With r2SCAN, we obtain for triclinic NbVPd intermetallic in P-1 a convex hull distance ΔE_hull of 79 meV per atom, a cohesive energy E_c of 5.24 eV/atom, an electronic density of states at the Fermi level N(E_F) of 0.87 per eV per atom, a bare electronic specific heat coefficient γ of 6.15 mJ/(mol K²) and a density of 9.04 g/cm^3. With r2SCAN, we obtain for tetragonal KNaPrTaO5 in P4/nmm a phonon entropy S_ph(50 K) of 20.7 J/(mol K), a phonon entropy S_ph(100 K) of 65.7 J/(mol K), a phonon entropy S_ph(200 K) of 151.2 J/(mol K), a phonon entropy S_ph(298 K) of 218.7 J/(mol K), a phonon entropy S_ph(600 K) of 357.3 J/(mol K) and a phonon entropy S_ph(1000 K) of 468.0 J/(mol K). Calculations on tetragonal copper zinc silicide (Cu7ZnSi2) in I4/mmm with r2SCAN yield a convex hull distance ΔE_hull of 87 meV per atom, a cohesive energy E_c of 3.81 eV/atom, an electronic density of states at the Fermi level N(E_F) of 0.25 per eV per atom, a bare electronic specific heat coefficient γ of 6.0 mJ/(mol K²) and a density of 7.22 g/cm^3. Calculations on trigonal thallium copper gold chloride (Tl3CuAu2Cl9) in P-3m1 with r2SCAN+rVV10 yield a convex hull distance ΔE_hull of 31 meV per atom, a cohesive energy E_c of 2.87 eV/atom, an electronic density of states at the Fermi level N(E_F) of 0.17 per eV per atom, a bare electronic specific heat coefficient γ of 6.0 mJ/(mol K²), a density of 6.38 g/cm^3 and a formation energy E_f calculated with spin–orbit coupling (SOC) of -0.793 eV/atom. With r2SCAN+rVV10, we obtain for tetragonal YRhBi2 intermetallic in I4/mmm a convex hull distance ΔE_hull of 78 meV per atom, a cohesive energy E_c of 4.43 eV/atom, an electronic density of states at the Fermi level N(E_F) of 0.53 per eV per atom, a bare electronic specific heat coefficient γ of 5.04 mJ/(mol K²), a density of 10.33 g/cm^3 and a formation energy E_f calculated with spin–orbit coupling (SOC) of -0.580 eV/atom. Calculations on the (10-10) surface plane of hexagonal Hf3RhAu2Al3 intermetallic in P-62m (5.8-Å-thick slab) with PBEsol+DMFT yield a Sommerfeld coefficient of 17.073 mJ/(mol K²). With r2SCAN, we obtain for MoSi2-type FeAl2 in I4/mmm a frequency of the lowest Γ-point optical mode (negative values denote imaginary frequencies) of 278.1 1/cm, an average linear thermal expansion coefficient at 300 K of 8.360 ×10⁻⁶ K⁻¹, a CTE perpendicular to c at 300 K of 8.232 ×10⁻⁶ K⁻¹, a CTE ∥ c at 300 K of 8.617 ×10⁻⁶ K⁻¹, an overall Grueneisen parameter (T = 300 K) of 1.486 and a C_p at 300 K of 63.06 J/(mol K). When FeAl2 (phase not stated) is measured, the linear thermal expansion coefficient is 11.2 10⁻⁶/K (293 K). With r2SCAN, we obtain for hexagonal vanadium gold carbide (V4AuC3) in P63/mmc a convex hull distance ΔE_hull of 61 meV per atom, a cohesive energy E_c of 6.13 eV/atom, an electronic density of states at the Fermi level N(E_F) of 0.56 per eV per atom, a bare electronic specific heat coefficient γ of 10.56 mJ/(mol K²), a density of 8.52 g/cm^3 and a formation energy E_f calculated with spin–orbit coupling (SOC) of -0.518 eV/atom. Calculations on Y5Mg4Ru4 in I4/m (element: Ru) with a learned potential, harmonic, at constant volume, without any electrons' part, on a structure that the potential relaxed and DFT didn't yield a lattice specific heat C_v at 298 K (harmonic phonons, ML potential) of 307 J/(mol K). Calculations on MnTe3 in P21/c with r2SCAN+rVV10 yield a convex hull distance ΔE_hull of 56 meV per atom, a cohesive energy E_c of 2.99 eV/atom, an electronic density of states at the Fermi level N(E_F) of 0.27 per eV per atom, a bare electronic specific heat coefficient γ of 2.56 mJ/(mol K²), a density of 6.18 g/cm^3 and a formation energy E_f calculated with spin–orbit coupling (SOC) of -0.251 eV/atom. Calculations on orthorhombic Ba2Pt2Cu intermetallic in Immm with r2SCAN yield a convex hull distance ΔE_hull of 68 meV per atom, a cohesive energy E_c of 4.51 eV/atom, an electronic density of states at the Fermi level N(E_F) of 0.33 per eV per atom, a bare electronic specific heat coefficient γ of 3.85 mJ/(mol K²), a density of 9.63 g/cm^3 and a formation energy E_f calculated with spin–orbit coupling (SOC) of -0.613 eV/atom. With r2SCAN, we obtain for tetragonal Ca2Ni4Sb3As in P-4m2 a convex hull distance ΔE_hull of 35 meV per atom, a cohesive energy E_c of 3.90 eV/atom, an electronic density of states at the Fermi level N(E_F) of 0.52 per eV per atom, a bare electronic specific heat coefficient γ of 12.2 mJ/(mol K²), a density of 6.64 g/cm^3 and a formation energy E_f calculated with spin–orbit coupling (SOC) of -0.567 eV/atom. With PBEsol+DMFT, we obtain for trigonal tantalum vanadium tungsten carbide (Ta3VW2C3) in P3m1 a Sommerfeld coefficient of 9.531 mJ/(mol K²). Calculations on rhombohedral Fe3W(PO4)6 in R3 with r2SCAN+U yield a convex hull distance ΔE_hull of 83 meV per atom, an electronic density of states at the Fermi level N(E_F) of 0.18 per eV per atom, a bare electronic specific heat coefficient γ of 14.6 mJ/(mol K²), a density of 3.36 g/cm^3 and a Fermi-level density of states g(E_F) in the presence of SOC of 0.18 per eV per atom. With PBEsol+DMFT, we obtain for tetragonal ordered Zr0.25Ti0.75C in I4/mmm a Sommerfeld coefficient of 0.692 mJ/(mol K²). Calculations on tetragonal scandium bismuth vanadium oxide (ScBiV2O8) in I-4m2 with PBEsol yield a one-third of the trace of the high-frequency dielectric tensor of 5.577, an average linear thermal expansion coefficient at 300 K of 5.878 ×10⁻⁶ K⁻¹, a CTE perpendicular to c at 300 K of 2.105 ×10⁻⁶ K⁻¹, a CTE ∥ c at 300 K of 13.43 ×10⁻⁶ K⁻¹, an overall Grueneisen parameter (T = 300 K) of 0.961 and a C_p at 300 K of 229.3 J/(mol K).